Calculated properties

* amorphous Si51B34Y15 oxynitride with 51% N: r²SCAN+rVV10 (remark: a learned potential made the glass) density 3.075 g cm⁻³, Young's modulus (Y) 128.898 GPa, average cation coordination 4.024, avg. bond length 1.792 Å, formation energy per atom (E_form) -1.991 eV/atom
* amorphous Al0.73Si0.2Ti0.07O1.635: a learned potential density 2.845 g cm⁻³, total atomic number density 82.345 atoms/nm³, mean coordination of the cations 4.441
* Ba2BiAlO6 (space group Fm-3m, No. 225): DFT-r2SCAN nearest-neighbour bond length d(Al–O) 1.95 Å, nearest-neighbour bond length d(Bi–O) 2.11 Å, nearest-neighbour bond length d(Ba–O) 2.87 Å
* Cu2NiF8 (space group P2_1/c, No. 14): r²SCAN+U total magnetic moment per atom 0.18 μB per atom
* KAgFeCl5 (space group C2/c, No. 15): r²SCAN+U+rVV10 CBM effective mass 27.00 m0
* Ni3Mo8N12 (space group P-31m, No. 162), element: Mo: r²SCAN, with a core hole mean EB(Mo 3d5/2) with the core hole included 228.98 eV, span of 3d5/2 XPS binding energies over all molybdenum sites 0.73 eV
* Nb (110) in contact with Pd2Si (10−11) (Fe2P structure): r²SCAN+rVV10 (remark: this method failed its lab check) ideal work of separation 3.48 J/m^2, effective work of adhesion min(W_sep, 2γ_metal) 3.48 J/m^2, wetting angle 66 °
* WO3 (space group P-421m): DFT-r2SCAN ⟨ε∞⟩ 5.16; vs experimental value: WO3 (P21/c): electronic permittivity 5 (300 K)
* V-phase Mg2Cu6Al5: DFT-r2SCAN ħω_p (intraband, unscreened) 4.25 eV, ħω of the lowest plasmon 15.95 eV, solar absorptivity of the opaque material 33 %, visible transmittance T_vis at a film thickness of 10 nm 13 %, mean imaginary dielectric constant ε₂ due to interband transitions at wavelengths of 800 to 2500 nm 48
* Ti3Pd2Cu (space group Cmmm, No. 65): DFT-r2SCAN B0 152 GPa
* Ni2RhTe4 (space group Imma, No. 74): DFT-r2SCAN ε2^inter(3 eV) 11, ε2^inter(5 eV) 7.1
* amorphous Ga17Ge14Se57Te12: r²SCAN+rVV10 (remark: a learned potential made the glass) specific heat capacity in the harmonic approximation at 500 K 0.297 J/g·K, specific heat capacity in the harmonic approximation at 600 K 0.299 J/g·K
* F-43m GaN(110) on Fd-3m La2Hf2O7(110): r²SCAN+rVV10 ideal work of separation 1.03 J/m^2, minimum distance across the interface d_min 1.88 Å, interfacial dipole shift 0.81 eV
* CaTa2O(P4O13)(P2O7) (space group C2/m): DFT-r2SCAN conduction-band density-of-states effective mass 4.7 m0, effective density of states at the conduction band edge at 300 K 2.5e+20 cm⁻³, energy separation between the two lowest conduction bands 0.38 eV, effective mass of holes 4.7 m0, hole DOS mass mdh 8.5 m0, valence-band effective DOS at 300 K 6.2e+20 cm⁻³
* Rb3Bi3ZrS8 (space group R-3m, No. 166): DFT-HSE06 calculated minimum vertical gap between the valence and conduction bands 2.77 eV, calculated Eg^SOC 1.86 eV, calculated min. direct gap (incl. SOC) 2.23 eV
* Ti3Ag2Al (space group P4/mmm): DFT-HSE06 lowest q = 0 optical phonon frequency ν_opt (minus sign if imaginary) 79.88 cm^-1
* Li4NCl (space group R-3m, No. 166), under biaxial strain of +0.5% in the (0001) plane: rev-vdW-DF2 (remark: doubtful) direction-averaged hole mass mh (harmonic mean) 0.965 m0
* BaAlUO5 (space group C2/c, No. 15): r²SCAN+U absolute local spin moment on U including SOC 0.82 μB
* K2TiH6 (space group P-62m, No. 189): DFT-PBEsol (remark: doubtful: two programs disagree under PBEsol; without LO-TO splitting) ω_max(Γ) 1425 cm^-1
* Sr2AgZn3Si4 (space group P-4m2, No. 115): DFT-r2SCAN per-atom electron population of the occupied Ag(4d) states 9.8, occupied Ag 4d band center relative to the Fermi level -5.37 eV, per-atom electron population of the occupied Zn(3d) states 9.9, occupied Zn 3d band center relative to the Fermi level -7.63 eV, per-atom electron population of the occupied Si(3p) states 3.7, occupied Si 3p band center relative to the Fermi level -2.79 eV
* KLuPo2 (space group R-3m): r²SCAN+rVV10 V/N 36.1 Å³ per atom
* GaBiSe (space group P21/m), on the lattice of AlBiSe: v2-sregTM calculated energy band gap 0.50 eV
* RbH3 (space group R3m, No. 160): r²SCAN shifted to the HSE06 gap E_onset (direct absorption, α = 1/μm) 4.52 eV, calculated blueshift of the absorption onset from the bandgap 0.14 eV, E_onset (direct absorption, α = 10/μm) 4.52 eV, direct contribution to the absorption coefficient at 589 nm 0.00 per μm, photovoltaic efficiency limit of a 0.5 μm film from direct optical transitions 0.0 %
* BaAgAsS4 (space group I-4, No. 82): r²SCAN with spin–orbit coupling spin splitting of the valence band 0.00 meV, spin-splitting energy ΔE (CB) 8 meV